{"formula": "Ge3Si4C3", "sg": "R3m", "case": "at 3 GPa", "xc": "DFT-r2SCAN", "average volume per atom [Å³/atom]": 14.6}
{"formula": "intermetallic LaTi3", "sg": "No. 65", "xc": "DFT-HSE06", "remark": "doubtful: it relaxed to a cell whose proportions differ from the given one's by over 8%", "average volume per atom [Å³/atom]": 20.5}
{"formula": "actinium nickel technetium oxide AcNiTcO6", "sg": "No. 149", "xc": "r2SCAN+U", "absolute local spin moment on Ni including SOC [μB]": 1.64, "total spin mag. moment incl. SO coupling [μB per formula unit]": 2.00}
{"formula": "CdSe/Zn0.5625Cd0.25Mg0.1875Te heterojunction, strained to ZnTe (110)", "xc": "HSE06 + SOC", "conduction band lineup (Zn0.5625Cd0.25Mg0.1875Te measured from CdSe) [eV]": 1.24, "valence band lineup (CdSe measured from Zn0.5625Cd0.25Mg0.1875Te) [eV]": -0.772, "computed band gap of CdSe [eV]": 1.38, "computed band gap of Zn0.5625Cd0.25Mg0.1875Te [eV]": 1.85}
{"formula": "Ra3Ta2O8", "sg": "R-3m", "xc": "r2SCAN shifted to the HSE06 gap", "ordinary index n_o at 589 nm (E ⊥ c)": 1.90, "refractive index n_c at 589 nm": 1.91}
{"formula": "AsCsP2Zn4", "sg": "No. 123", "case": "point defect Vac_As (q = 0), 32-atom supercell, elemental reference states", "xc": "DFT-PBEsol", "remark": "doubtful", "ΔE_f [eV]": 1.61}
{"formula": "barium bismuth aluminum oxide Ba2BiAlO6", "sg": "No. 225", "case": "electrons in the conduction band", "xc": "r2SCAN + SOC", "remark": "The undoped crystal's own electrons and holes change the coefficient by 10 μV/K or more up to 10¹⁸ per cm³ at 600 K and up to 10¹⁹ at 900 K, and the second set's often at heavier doping and lower temperature too. Those values hang on the gap, and on giving electrons and holes the same relaxation time. r2SCAN usually makes a gap too narrow. HSE06 gives these bands a gap of 1.24 eV", "peak thermoelectric power factor per relaxation time at 300 K [×10¹⁰ W/(m K² s)]": 1.4, "peak thermoelectric power factor per relaxation time at 600 K [×10¹⁰ W/(m K² s)]": 4.0, "peak thermoelectric power factor per relaxation time at 900 K [×10¹⁰ W/(m K² s)]": 7.1}
{"formula": "Xe", "sg": "P63/mmc", "case": "at 3 GPa", "xc": "DFT (LDA)", "electron effective mass m* [m0]": 0.28}
{"formula": "barium calcium bismuth oxide Ba2Ca2Bi2O", "sg": "No. 139", "case": "(210)-oriented surface, outermost layer Ba2Ca2Bi2O, subsurface Ba2Ca2Bi2O", "xc": "r2SCAN+rVV10", "tensile surface stress τ averaged over in-plane directions [N/m]": 0.2}
{"formula": "C15H16ClCuN3O2", "sg": "P-1", "xc": "r2SCAN+rVV10 shifted to the HSE06 gap", "photon energy at which the direct absorption coefficient reaches 1 μm⁻¹ [eV]": 3.06, "computed absorption edge offset above E_g [eV]": 0.10, "photon energy at which the direct absorption coefficient reaches 10 μm⁻¹ [eV]": 3.33, "optical absorption coefficient for vertical transitions at a wavelength of 589 nm [per μm]": 0.00, "ideal solar cell efficiency for a 0.5 μm thick absorber with direct absorption only [%]": 4.0}
{"formula": "AgCu3O2", "sg": "Cmce", "case": "temperature: 300", "xc": "Boltzmann equation in PET-MAD, on a structure that the potential relaxed and DFT didn't", "off-diagonal fraction κ_OD/κ_L at 300 K (phonon Boltzmann transport, MLFF) [%]": 17.59, "proportion of heat-carrying phonon scattering due to 4-phonon interactions at 300 K (Peierls-Boltzmann equation, machine-learning force field) [%]": 18.3, "MFP below which phonons contribute 50% of κ_lat at 300 K (ML potential, BTE) [nm]": 2.4, "MLIP lattice thermal conductivity in the a direction at 300 K from the phonon BTE [W/m-K]": 1.29, "lattice contribution to the thermal conductivity along b at 300 K (Boltzmann transport, ML interatomic potential) [W/m-K]": 1.74, "κ_L,c(300 K) from MLIP + phonon BTE [W/m-K]": 1.34}
{"formula": "cesium cadmium plutonium bromide Cs3Cd2PuBr9", "sg": "No. 164", "xc": "r2SCAN+rVV10", "N(E_F) including spin-orbit coupling [per eV per atom]": 0.29}
{"formula": "calcium cadmium zinc sulfide CaCdZn2S4", "sg": "No. 121", "xc": "DFT-r2SCAN", "clamped-ion permittivity ε_∞ computed with the r2SCAN functional": 4.95}
{"formula": "terbium gallium oxide Tb3GaO6", "sg": "No. 36", "xc": "DFT-r2SCAN", "remark": "signs depend on the cell's orientation", "linear electrooptic coefficient r33 (electronic only) [pm/V]": 0.47, "linear electrooptic coefficient r23 (electronic only) [pm/V]": -0.24, "linear electrooptic coefficient r51 (electronic only) [pm/V]": -0.30, "linear electrooptic coefficient r13 (electronic only) [pm/V]": -0.31, "linear electrooptic coefficient r42 (electronic only) [pm/V]": -0.23}
{"formula": "bismuth tungsten oxide Bi14WO24", "sg": "No. 87", "xc": "DFT-r2SCAN", "average Bader volume of Bi [Å³]": 19.4, "average Bader volume of W [Å³]": 16.6, "average Bader volume of O [Å³]": 14.6}
{"formula": "intermetallic Sc2MgNi2", "sg": "No. 71", "xc": "DFT-r2SCAN", "principal component of the electric field gradient at the scandium site [×10²¹ V/m²]": -1.19, "η_Q(Sc)": 0.60, "abs(C_Q) for Sc [MHz]": 6.33, "frequency of the uppermost Sc NQR line [MHz]": 1.31, "principal component of the electric field gradient at the magnesium site [×10²¹ V/m²]": 2.66, "η_Q(Mg)": 0.43}
{"formula": "cubic LiBr(100) grown on hexagonal SrP(10-10)", "xc": "r2SCAN+rVV10", "separation work [J/m2]": 0.844, "minimum distance across the interface d_min [Å]": 2.40, "interface dipole potential step ΔV [eV]": 0.0971}
{"formula": "intermetallic Nb2Pd", "sg": "No. 129", "xc": "DFT-r2SCAN", "remark": "doubtful", "c-axis resistivity scaling figure of merit (ρ_0λ) [10⁻¹⁶ Ω m²]": 15.72}
{"formula": "fluorite CaF2", "case": "F_i–H_i pair", "xc": "DFT-HSE06", "binding energy E_b (E_F at midgap, positive = bound) [eV]": 1.48, "binding energy E_b (E_F at the CBM, positive = bound) [eV]": -0.35, "binding energy E_b (neutral defects, positive = bound) [eV]": 5.90}
{"formula": "intermetallic Sc3Mn2Ga6", "sg": "No. 62", "xc": "DFT-r2SCAN", "average Bader volume of Sc [Å³]": 11.9, "average Bader volume of Mn [Å³]": 14.4, "average Bader volume of Ga [Å³]": 20.0}
{"formula": "CsH5O6P2", "sg": "No. 15", "case": "hole-type charge carriers", "xc": "r2SCAN + SOC", "remark": "The holes are so heavy that they may hop rather than move in bands, which the calculation assumes", "Seebeck coefficient at 300 K and a carrier concentration of 1e+18 cm⁻³ [μV/K]": 741, "Seebeck coefficient at 300 K and a carrier concentration of 1e+19 cm⁻³ [μV/K]": 542, "Seebeck coefficient at 300 K and a carrier concentration of 1e+20 cm⁻³ [μV/K]": 344, "Seebeck coefficient at 300 K and a carrier concentration of 1e+21 cm⁻³ [μV/K]": 146}
{"formula": "strontium zirconium oxide SrZrO3", "sg": "No. 15", "case": "(001)-oriented surface, 8.3 Å thick film", "xc": "DFT-HSE06", "average nearest-neighbour interatomic distance [Å]": 2.066, "geometric slab thickness excluding atomic radii [Å]": 7.596, "separation of the closest pair of atoms [Å]": 1.933}
{"formula": "Ga2O8PV", "sg": "No. 81", "case": "superlattice with a 1 + 1 repeat", "xc": "DFT-r2SCAN", "strong optical absorption onset E_onset at 10 μm⁻¹ [eV]": 4.167, "reflectance at 589 nm [%]": 7.389, "refractive index n (λ = 589 nm)": 1.747, "k at 589 nm": 0.000, "refractive index n (λ = 193 nm)": 1.597, "k at 193 nm": 0.498}
{"formula": "calcium vanadium platinum germanide Ca2VPt4Ge3", "sg": "No. 115", "xc": "DFT-r2SCAN", "computed band-gap energy (incl. SOC) [eV]": 0.00}
{"formula": "amorphous Si87Ge13 oxide", "xc": "r2SCAN+rVV10", "remark": "a learned potential made the glass; the cells have voids", "minimum thermal conductivity κ_min at 300 K from the Cahill model [W/m-K]": 0.96, "Cahill minimum lattice thermal conductivity κ_min at high temperature [W/m-K]": 1.1, "longitudinal wave velocity [km s⁻¹]": 5.31, "shear wave speed [km s⁻¹]": 3.26}
{"formula": "thermessaite (AlF3K2O4S)", "case": "for T = 300 K", "xc": "DFT-r2SCAN", "cubic anharmonicity of the forces at classical thermal amplitudes as a percentage of the harmonic term": 15}
{"formula": "calcium palladium scandium oxide Ca2PdScO6", "sg": "No. 14", "xc": "DFT-r2SCAN", "G-modulus [GPa]": 74.3, "Young's modulus E [GPa]": 193, "Poisson's ratio σ": 0.30, "density [g/cm³]": 4.59, "K [GPa]": 162, "universal elastic anisotropy index": 0.12}
{"formula": "scandium indium sulfide ScInS2", "sg": "No. 166", "case": "hole-type charge carriers", "xc": "HSE06 + SOC", "peak thermoelectric power factor per relaxation time at 300 K [×10¹⁰ W/(m K² s)]": 3.4, "peak thermoelectric power factor per relaxation time at 600 K [×10¹⁰ W/(m K² s)]": 9.0, "peak thermoelectric power factor per relaxation time at 900 K [×10¹⁰ W/(m K² s)]": 16}
{"formula": "KBeCrS3", "sg": "Cmcm", "xc": "DFT-r2SCAN", "T_N [K]": 37, "T_ord (mean field) [K]": 101, "θ_CW [K]": 61, "total magnon bandwidth W_mag [meV]": 31, "highest magnon speed [km s⁻¹]": 4.2}
{"formula": "lanthanum yttrium sulfide La4Y3S8", "sg": "No. 12", "xc": "r2SCAN+rVV10", "enthalpy of formation [eV per atom]": -2.37}
{"formula": "hafnium zirconium carbide Hf3Zr2C2", "sg": "No. 156", "xc": "DFT-PBEsol", "average volume per atom [Å³/atom]": 16.9}
{"formula": "intermetallic La2Pd2Pb", "sg": "No. 127", "xc": "DFT-r2SCAN", "real part of the relative permittivity at 633 nm": 0.16, "imaginary permittivity ε″ at 633 nm": 14}